Calculated properties

| Crystal | Symmetry | Theory | Remark | Volume [Å³/atom] |
|---|---|---|---|---|
| Mn₂OsAl₃ | P4/mmm, tetragonal | HSE06 | doubtful | 14.6 |
| Ba2PbThO6 | P21/c | r2SCAN | - | 17.0 |